| Crystal | Symmetry | System | Functional | Remark | Result | measured |
|---|---|---|---|---|---|---|
| ZnGeAs2(110) with a cubic CdS(110) overlayer | - | - | r2SCAN+rVV10 | - | work per unit area to separate the interface into two free surfaces 1.35 J m-2; shortest film–substrate distance 2.33 Å; interfacial dipole energy 0.0178 eV | - |
| (110)-oriented Y5PtZn4 surface | P4/mmm | 10.0 Å slab | BEEF-vdW | - | work function Φ 3.58 eV | - |
| In2AlN3 | Cmc21 | N_i | HSE06 hybrid DFT | - | (+/2+) thermodynamic transition level above the valence band edge 0.46 eV; (+/2+) thermodynamic transition level below the conduction band edge 1.60 eV; (0/+) thermodynamic transition level above the valence band edge 1.96 eV; (0/+) thermodynamic transition level below the conduction band edge 0.10 eV | - |
| FeSi4P4 | P1 | C on P's site, site 1a at 0.76 0.64 0.56, in the growth that favours it most | r2SCAN with HSE06 band edges | further charges may be stable | E_form at the VBM (q = +1) 2.36 eV; E_form at the VBM (q = -1) 2.44 eV | - |
| zircon-type thorium(IV) silicate | - | - | r2SCAN meta-GGA | - | shear elastic modulus 60.8 GPa; Young's modulus 164 GPa; Poisson ratio (ν) 0.35; crystal density 6.65 g/cm^3; B 173 GPa; A^U 3.8 | density = 6.7 g/cm³ (thorite) |
| trigonal lanthanum(III) fluoride | - | - | HSE12s | - | computed largest energy gap near the Fermi level 10.65 eV; computed occupied-unoccupied gap 10.65 eV | band gap = 10.0 eV (approximate value) |
| Cd8S6SeTe | R3m | - | r2SCAN50 | - | atomic volume 26.4 Å3/atom | - |
| Mg5Sn4Bi | P4/mmm | - | r2SCAN meta-GGA | - | NN Mg–Sn separation 3.15 Å; NN Mg–Bi separation 3.29 Å | - |